Crystal; Symmetry; Functional; Remark; Result
Co2N (dicobalt nitride); #162; PBEsol+DMFT; -; linear specific heat coefficient γ 14.904 mJ/(mol K²)
Sr2PtCu3Sn4; P-4m2; r2SCAN; -; "energy above the convex hull 45 meV per atom; atomisation energy per atom 3.86 eV per atom; Fermi-level density of states 0.41 per eV per atom; unenhanced Sommerfeld coefficient γ 9.6 mJ/(mol K²); mass density 7.67 g/cm³; E_form (SOC) -0.457 eV per atom"
Sr2Zn4AlSn3; P-4m2; r2SCAN; -; "energy above the convex hull 11 meV per atom; atomisation energy per atom 2.67 eV per atom; Fermi-level density of states 0.22 per eV per atom; unenhanced Sommerfeld coefficient γ 5.2 mJ/(mol K²); mass density 5.87 g/cm³; E_form (SOC) -0.388 eV per atom"
Fe1 La1 Si1; #129; r2SCAN; -; "energy above the convex hull 62 meV per atom; atomisation energy per atom 4.90 eV per atom; Fermi-level density of states 0.74 per eV per atom; unenhanced Sommerfeld coefficient γ 5.22 mJ/(mol K²); mass density 5.97 g/cm³"
Bi2MnSe4; C2/m; r2SCAN+rVV10; -; "vibrational entropy S_vib at T = 50 K 53.9 J/(mol K); vibrational entropy S_vib at T = 100 K 132.3 J/(mol K); vibrational entropy S_vib at T = 200 K 238.7 J/(mol K); vibrational entropy S_vib at T = 298 K 305.9 J/(mol K); vibrational entropy S_vib at T = 600 K 426.3 J/(mol K); vibrational entropy S_vib at T = 1000 K 514.5 J/(mol K)"
Co3 Si1; #59; r2SCAN; -; "energy above the convex hull 81 meV per atom; atomisation energy per atom 4.87 eV per atom; Fermi-level density of states 1.11 per eV per atom; unenhanced Sommerfeld coefficient γ 10.44 mJ/(mol K²); mass density 8.05 g/cm³"
Ag1 O8 Pd4; #12; r2SCAN; -; "energy above the convex hull 94 meV per atom; atomisation energy per atom 3.62 eV per atom; Fermi-level density of states 0.33 per eV per atom; unenhanced Sommerfeld coefficient γ 10.1 mJ/(mol K²); mass density 6.07 g/cm³"
Ag1 Co2 Cu2 In1; #187; PBEsol+DMFT; -; linear specific heat coefficient γ 94.38 mJ/(mol K²)
Cu4 Zn3; #71; r2SCAN; -; "energy above the convex hull 7 meV per atom; atomisation energy per atom 2.95 eV per atom; Fermi-level density of states 0.26 per eV per atom; unenhanced Sommerfeld coefficient γ 4.20 mJ/(mol K²); mass density 8.69 g/cm³"
CaAlB14; Imma; r2SCAN; -; "energy above the convex hull 48 meV per atom; atomisation energy per atom 5.97 eV per atom; Fermi-level density of states 0.07 per eV per atom; unenhanced Sommerfeld coefficient γ 2.7 mJ/(mol K²); mass density 2.85 g/cm³"
Al3 Hf1 Si1; #59; PET-MAD, harmonic, at constant volume, on a structure that the potential relaxed and DFT didn't; -; harmonic phonon heat capacity at 298 K calculated with a machine-learned potential 111.0 J/(mol K)
56.1ZrO2·13.4Sc2O3·22HfO2·8.5Al2O3 glass; -; r2SCAN+rVV10; a learned potential made the glass; "phonon contribution to the entropy at 300 K 2.18 k_B per atom; zero-point energy per atom 71.0 meV per atom"